With r2SCAN, we obtain for Mg2ZnMoN4 [I-42m] (remark: signs depend on the cell's orientation) an electronic contribution to the Pockels coefficient r41 of 1.55 pm/V and an electronic contribution to the Pockels coefficient r63 of 1.27 pm/V.
Calculations on Ag2ZnF6 [P21/c] with r2SCAN yield a 46 component of the elastic stiffness tensor in Voigt notation of 1.3 GPa.
Calculations on ScNb3C2P2 [P3m1] (ε_[1-100] = +1%, uniaxial) with r2SCAN yield a volume of 14.0 Å³ per atom.
With r2SCAN, we obtain for La5Ni2Cu [I4/mcm] a volume of 26.3 Å³ per atom.
With r2SCAN+U shifted to the HSE06 gap, we obtain for Sr4CoRuO8 [Cmmm] a calculated energy difference ΔE (absorption onset minus band gap) of 0.26 eV, a direct-transition absorption onset at α = 10 × 10⁴ cm⁻¹ of 3.54 eV, a direct contribution to the absorption coefficient at 589 nm of 0.00 per μm and an ideal solar cell efficiency for a 0.5 μm thick absorber with direct absorption only of 6.2 %.
With r2SCAN, we obtain for Sn6S2PoTe3 [C2/m] (ε_[010] = +1.5%, uniaxial) a R at 589 nm of 66.54 %, a refractive index n (λ = 589 nm) of 4.151, an extinction coefficient at 589 nm of 4.806, a refractive index n (λ = 193 nm) of 1.230 and an extinction coefficient at 193 nm of 1.517.
With r2SCAN shifted to the HSE06 gap, we obtain for Na2Mg2AsP [P4mm] a calculated energy difference ΔE (absorption onset minus band gap) of 0.03 eV, a direct-transition absorption onset at α = 10 × 10⁴ cm⁻¹ of 3.17 eV, a direct contribution to the absorption coefficient at 589 nm of 1.1 per μm and an ideal solar cell efficiency for a 0.5 μm thick absorber with direct absorption only of 19.6 %.
With r2SCAN, we obtain for Y3Mg3PdCuGa [P-6] an interband part of Im ε(ω) at a photon energy of 0.5 eV of 57, an interband part of Im ε(ω) at a photon energy of 0.75 eV of 55, an interband part of Im ε(ω) at a photon energy of 1 eV of 28, an interband part of Im ε(ω) at a photon energy of 1.25 eV of 25, an interband part of Im ε(ω) at a photon energy of 1.5 eV of 24 and an interband part of Im ε(ω) at a photon energy of 2 eV of 22.
With the study of a defect (r2SCAN, against HSE06's band edges), we obtain for the point defect Sb_Te in LiBa3SiTe4I3 [P6_3] a defect formation energy (DFE) with EF at the center of the band gap, under defect-favoring growth conditions of 2.05 eV and an acceptor-related emission peak energy of 0.97 eV.
With PBE, we obtain for rock-salt neodymium nitride a formation energy from the elements of -1.32 eV/atom. Experimentally, it has a formation enthalpy of -327 kJ/mol (rock salt).
Calculations on Ba2Pd6SbTe [C2/m] with r2SCAN yield a 5p orbital population per Ba atom (occupied states) of 6.0, a centroid of the occupied Ba 5p PDOS (EF = 0) of -13.80 eV, a 4d orbital population per Pd atom (occupied states) of 9.5, a centroid of the occupied Pd 4d PDOS (EF = 0) of -2.77 eV, a 5s orbital population per Sb atom (occupied states) of 1.5 and a centroid of the occupied Sb 5s PDOS (EF = 0) of -10.36 eV.
Calculations on LaPtSbO6 [P312] (under biaxial strain of +1.6% in the (0001) plane, other dimensions fixed) with PBEsol yield an εs of 15.0.
With r2SCAN, we obtain for 119Sn Mössbauer spectroscopy of SrAl2Sn2 [I4/mmm] an isomer shift at Sn nuclei (CaSnO3 or SnO2 standard) of 2.10 mm/s, a ΔEQ(Sn) of -0.51 mm/s, an electric field gradient (EFG) Vzz at tin nuclei of 6.13 ×10²¹ V/m² and an EFG asymmetry parameter η at the Sn site of 0.00.
With r2SCAN, we obtain for Y3Co2Sn3 [Cmcm] a formation energy from the elements of -0.56 eV/atom.
Calculations on AlThI [P-3m1] with HSE06 yield a calculated Eg of 0.00 eV.
Calculations on La5SiBi2 [Pnma] with r2SCAN+rVV10 yield a 6s orbital population per Bi atom (occupied states) of 1.6, a centroid of the occupied Bi 6s PDOS (EF = 0) of -10.89 eV, a 6p orbital population per Bi atom (occupied states) of 3.6 and a centroid of the occupied Bi 6p PDOS (EF = 0) of -2.49 eV.